DFT results

| formula | symmetry | theory | remark | result |
|---|---|---|---|---|
| SbP | R3m | r²SCAN+rVV10 | - | magnetic moment 0.00 μB/formula unit |
| Cr$_{15}$KS$_{24}$ | P2, #3 | r2SCAN | the magnetic order is undecided | magnetic moment 37.00 μB per formula unit |
| N$_{5}$Pa$_{3}$Zr$_{2}$ | R-3m, #166 | r2SCAN | - | total magnetic moment 0.00 μB per formula unit |
| InPuRh | P-62m, #189 | HSE06 | not the ground state | magnetic moment 5.32 μB per formula unit |